With r2SCAN+D4, we obtain for MoO(SO4) [P4/n] a cell volume V (Z = 2) of 157.4 Å³.
Calculations on LaPO4 [I-42m, no. 121] with r2SCAN yield a cell volume V of 163.9 Å³ and a number of formula units Z of 2.